DFT results

Compound	Symmetry	Case	Functional	Remark	Result
ZnCu$_2$Cl$_4$	I-42m, No. 121	(101) face, film thickness 14.2 Å	r²SCAN	-	surface formation energy 0.12 J/m2
TiNiLu$_2$O$_6$	R-3, No. 148	-	r²SCAN+U shifted to the HSE06 gap	-	n$_o$(589 nm) 2.20; RI at 589 nm (along c) 2.19
Cr$_5$CsSe$_8$	C2/m, No. 12	-	r²SCAN	-	cell parameter a 19.04 Å; unit cell dimension b 3.694 Å; unit cell dimension c 9.233 Å; D$_{calc}$ 5.422 g/cm^3; average nearest-neighbor distance 2.588 Å; conventional-cell β 104.8 deg
FeCoPd4	P4/mmm	(110) surface, 7.6 Å film	GGA-PBEsol	-	electronic density of states near the Fermi level (within about 0.2 eV) 1.075 states/eV per atom; spin polarization ratio near the Fermi energy -67.85 %; largest atomic spin magnetic moment 3.193 Bohr magnetons
Zr4CNS2	P-3m1	-	r²SCAN	-	n(Zr 4d) per atom summed over filled states 2.8; band center ε_4d − E$_F$ of occupied Zr states -3.62 eV; n(C 2p) per atom summed over filled states 3.3; band center ε_2p − E$_F$ of occupied C states -3.70 eV; n(N 2p) per atom summed over filled states 4.1; band center ε_2p − E$_F$ of occupied N states -5.62 eV
AuSr$_2$LiO$_4$	P4/mmm, No. 123	(001)-plane biaxial strain: -1%	WC	-	average electron effective mass 1.06 mₑ
Mg$_4$KSb$_3$	R-3m, No. 166	(0001)-plane biaxial strain: +3%	optB88-vdW	-	min. optical phonon freq. at Γ (imag. as negative) 48.43 1/cm
HgCuAgGeS$_4$	I-4, No. 82	-	r²SCAN	-	Δa/a$_0$ in percent at a ΔV/V$_0$ of 1% 0.29; percent expansion of the c axis for 1% volume expansion 0.42
SnZr$_4$C$_2$Sb	P-6m2, No. 187	at 3 GPa	MS-B86bl	-	volume 17.6 Å^3/atom
R-3 ZnTiO$_3$(10-14) on top of P2/c ZnWO$_4$(110)	-	-	r²SCAN+rVV10 with HSE06 band edges	-	hole barrier from ZnTiO$_3$ into ZnWO$_4$ 0.570 eV; electron barrier from ZnWO$_4$ into ZnTiO$_3$ 0.983 eV
Al$_2$GaAg$_2$	R-3m, No. 166	-	r²SCAN	-	formation energy 0.01 eV per atom
Gd3Sn7	Cmmm	-	r²SCAN	-	spectral width of the hyperbolic regime 0.00 eV; ⟨ε$_2$^inter⟩ (800–2500 nm) 51
Re$_2$Th$_2$Si$_2$C	C2/m, No. 12	-	r²SCAN	metallic, and in good metals electrons carry most of the heat	Pugh's ductility index (B/G) 1.89; longitudinal elastic wave velocity (v$_l$) 4.61 km s⁻¹; transverse sound velocity 2.57 km s⁻¹; average sound velocity 2.86 km s⁻¹; θ$_D$ 322 K; κ$_L$,min 0.77 W/m-K
HgZnAgI$_5$	P1, No. 1	-	DD-PBE0	-	calculated energy gap 3.31 eV
Rb6O2BrCl	Cmmm	-	HSE	-	calculated lowest direct bandgap 1.84 eV; bandgap calculated with spin–orbit coupling (SOC) 1.85 eV
Ca$_2$SSe	R-3m, No. 166	(0001)-plane biaxial strain: +0.75%	GGA-PBEsol	-	min. optical phonon freq. at Γ (imag. as negative) 148.3 1/cm; mean high-frequency relative permittivity 5.521; direction-averaged lattice contribution to the thermal conductivity at 300 K 9.022 W/m-K; κ$_{lat}$ ⊥ c at 300 K 9.079 W/m-K; phonon thermal conductivity along the c-axis at 300 K 8.906 W/m-K; lattice thermal conductivity (κ$_{xx}$ + κ$_{yy}$ + κ$_{zz}$)/3 at 300 K with one isotope per element 9.519 W/m-K
InCs$_3$P$_2$	P-1, No. 2	-	r²SCAN+rVV10	-	occupied P 3p band center relative to the valence band maximum -1.25 eV
FeMg$_7$Si$_4$O$_{16}$	P-1, No. 2	600 K	r²SCAN+U	-	lattice thermal conductivity κ$_L$ of an individual 100 nm crystallite along the a axis 4.5 W/m-K; phonon thermal conductivity in the b direction inside one 100 nm grain 4.2 W/m-K; intragrain lattice thermal conductivity along c for a grain size of 100 nm 2.2 W/m-K
Fe$_{56}$Co$_{20}$Zr$_{13}$B$_{11}$ glass	-	-	r²SCAN	a learned potential made the glass; this method failed its lab check	lattice thermal conductivity at 300 K 0.80 W/m-K
SnSbSe$_3$	P2$_1$/m, No. 11	(10-1) face, Se termination above Sn	r²SCAN+rVV10	-	E$_{vac}$ − E$_F$ 5.07 eV
CoCuYBaO$_5$	P4mm, No. 99	-	r²SCAN+U	-	phonon cut-off frequency ν$_{max}$ 672 1/cm; maximum ω$_{LO}$(Γ) 672 1/cm; average phonon wavenumber 295 1/cm; Debye temperature Θ$_D$ based on the mean phonon frequency ⟨ω⟩ 566 K; maximum phonon gap 17 1/cm; ZPE 54.8 meV per atom
In$_2$Te$_2$Se	Cc, No. 9	N$_\text{Te}$ center, 4a site (0.15, 0.28, 0.9), most favorable growth conditions for the defect	r²SCAN+rVV10 with HSE06 band edges	further charges may be stable	defect formation energy with E$_F$ halfway between the VBM and CBM 2.75 eV
CdHg$_2$La	Fm-3m, No. 225	-	r²SCAN	-	volume-normalized absorption cross section of a small nanosphere in water (400–700 nm) 22 μm²/μm³; volume-normalized absorption cross section of a small nanosphere in water (700–1350 nm) 3.2 μm²/μm³
Mg$_2$SeS	R-3m, No. 166	-	r²SCAN+rVV10	-	formation energy -1.57 eV per atom
PbAc$_2$At$_2$	R-3m, No. 166	-	r²SCAN+rVV10	-	conduction-band effective mass parallel to the ab plane 0.28 mₑ; m$_e$* along c 9.8 mₑ
PtRb$_2$As$_2$	Cmcm, No. 63	CB electrons	r²SCAN with spin–orbit coupling	The undoped crystal's own electrons and holes change the coefficient by 10 μV/K or more up to 10¹⁹ per cm³ at 600 K and up to 10²⁰ at 900 K, and the second set's often at heavier doping and lower temperature too. Those values hang on the gap, and on giving electrons and holes the same relaxation time. r2SCAN usually makes a gap too narrow	Seebeck coefficient (1e+18 cm⁻³ doping, 900 K) -44 μV K⁻¹; Seebeck coefficient (1e+19 cm⁻³ doping, 900 K) -158 μV K⁻¹; Seebeck coefficient (1e+20 cm⁻³ doping, 900 K) -321 μV K⁻¹; Seebeck coefficient (1e+21 cm⁻³ doping, 900 K) -143 μV K⁻¹
NiCuSbS$_3$	P2$_1$2$_1$2$_1$, No. 19	-	r²SCAN	signs depend on the cell's orientation	piezoelectric coefficient e14 -0.17 C m⁻²; piezoelectric coefficient e25 0.12 C m⁻²; piezoelectric coefficient e36 -0.07 C m⁻²
Ag2 Nd1 Si2	I4/mmm, no. 139	-	r²SCAN	metallic, and in good metals electrons carry most of the heat	electronic heat conductivity λ$_e$ at 300 K by the Wiedemann–Franz–Lorenz law 57 W/m-K; Pugh's ductility index (B/G) 1.67; longitudinal elastic wave velocity (v$_l$) 5.05 km s⁻¹; transverse sound velocity 2.91 km s⁻¹; average sound velocity 3.23 km s⁻¹; θ$_D$ 360 K; κ$_L$,min 0.85 W/m-K
Ga$_4$Cu$_6$Y	P-6m2, No. 187	-	r²SCAN	-	formation energy -0.25 eV per atom
AgAlY$_2$	Fm-3m, No. 225	-	optPBE-vdW	-	volume 24.4 Å^3/atom
PdMgSm	P-62m, No. 189	-	r²SCAN	-	dip position in the reflection spectrum 410 nm; dip reflectivity R$_{dip}$ 42 %
PdNbTaSe$_6$	Cm, No. 8	-	rev-vdW-DF2	doubtful: it includes the strain energy of another functional's geometry	formation energy -0.69 eV per atom